| Formula | Space group | Theory | Result |
|---|---|---|---|
| Cu₂Ni₂AsP | P4mm, #99 | DFT (PBEsol) | minimum optical phonon frequency ω_min at the Γ point (imaginary modes negative) 75.66 1/cm |
| Hf2ZrTiO8 | Imm2 | DFT (PBEsol) | minimum optical phonon frequency ω_min at the Γ point (imaginary modes negative) 50.73 1/cm; Tr(κL)/3 at room temperature 5.498 W/mK; isotopically pure lattice thermal conductivity κ_pure at room temperature, averaged over x, y and z 5.513 W/mK |
| CdGa₄As₄Se | R3m, #160 | DFT (r2SCAN) | minimum optical phonon frequency ω_min at the Γ point (imaginary modes negative) 34.95 1/cm |
| Pd₂Ag₂Zn | I4/mmm, #139 | hybrid DFT (HSE06) | minimum optical phonon frequency ω_min at the Γ point (imaginary modes negative) 82.89 1/cm |
| RuMo₂Si₂ | C2/m, #12 | PET-OMat-S (machine-learned potential) | minimum optical phonon frequency ω_min at the Γ point (imaginary modes negative) 100.5 1/cm |
| Zr2Mo2C3Si | Imm2 | PET-MAD-S 1.6 (machine-learned potential) | minimum optical phonon frequency ω_min at the Γ point (imaginary modes negative) -130.8 1/cm |
| RhNi₂Co₃ | P4/mmm, #123 | MACE-MPA-0 (machine-learned potential) | minimum optical phonon frequency ω_min at the Γ point (imaginary modes negative) 97.95 1/cm |
| NiCu₃Ag₂ | P3̄m1, #164 | hybrid DFT (HSE06) | minimum optical phonon frequency ω_min at the Γ point (imaginary modes negative) 44.65 1/cm |